Calculated properties

SrO3 in Aea2 | r²SCAN | conventional cell volume (Z = 4): 229.0 Å³ | volume per atom: 14.31 Å³
Ag4AlGaB2S8 in C2 | PBEsol (remark: doubtful: it relaxed to a cell whose proportions differ from the given one's by over 8%) | conventional cell volume: 581.5 Å³ | number of formula units Z: 2
Sr₂SH₂ in P3̄m1 | PET-MAD-S 1.6 (machine-learned potential) | conventional cell volume (Z = 1): 105.1 Å³
FePtCoNi in Pmmm | PBE | conventional cell volume (4 atoms): 49.84 Å³
In₄AlP₃N₂ in Cm | PBEsol | conventional cell volume: 396.6 Å³ | number of formula units Z: 2 | volume per atom: 19.83 Å³
SnTiSSe3 in Pm | rVV10 | conventional cell volume: 147.9 Å³ | number of atoms in the cell: 6
NbAuAl in Cmcm | r²SCAN | conventional cell volume: 394.6 Å³ | number of atoms in the cell: 24
U₅Mo in P6mm | r2SCAN+rVV10 | conventional cell volume (6 atoms): 114.5 Å³
GaAlSe₃ in Cmc2₁ | r2SCAN+D3(BJ) | conventional cell volume (20 atoms): 454.5 Å³
TiNbN2 in P4/mmm | optB88-vdW | conventional cell volume (Z = 1): 41.58 Å³ | volume per atom: 10.39 Å³
PrO(NO3) in Aem2 | r2SCAN+D4 | conventional cell volume (Z = 4): 318.7 Å³ | volume per atom: 13.28 Å³
TiNbVW in F-43m | MACE-MPA-0 (machine-learned potential) | conventional cell volume (Z = 4): 255.9 Å³
KRhIrSb₂ in P4/nmm | r²SCAN | conventional cell volume (10 atoms): 253.0 Å³
Nb₂VSi₂ in P4/mbm | MS-PBEl | conventional cell volume (Z = 2): 149.8 Å³
Ta2NbB6 in R-3m | r²SCAN | conventional cell volume (hexagonal axes): 247.6 Å³ | number of formula units Z: 3
Cs2MnI6 in Fm-3m | PBEsol | conventional cell volume: 1402 Å³ | number of atoms in the cell: 36 | volume per atom: 38.95 Å³
ZnYGaSn in Pmmm | MACE-MPA-0 (machine-learned potential) | conventional cell volume: 84.91 Å³ | number of formula units Z: 1
Si₃Ge₅ in P4̄3m | PBEsol | conventional cell volume: 173.0 Å³ | number of formula units Z: 1
VMoO₅ in Pmn2₁ | r2SCAN+rVV10 | conventional cell volume: 179.3 Å³ | number of formula units Z: 2
FeIr₃ in P6₃/mmc | r²SCAN (remark: not the ground state) | conventional cell volume (8 atoms): 110.7 Å³
Zr2FeAl3 in R-3m | PET-OMat-S (machine-learned potential) | conventional cell volume (hexagonal axes, Z = 3): 304.4 Å³
ZrRhSb in Pnma | r²SCAN | conventional cell volume: 229.3 Å³ | number of atoms in the cell: 12
CdZnAsP in P2₁2₁2₁ | r²SCAN | conventional cell volume: 326.9 Å³ | number of formula units Z: 4
SrP₂ in P2₁/c | PET-OMat-S (machine-learned potential) | conventional cell volume (Z = 6): 445.7 Å³ | volume per atom: 24.76 Å³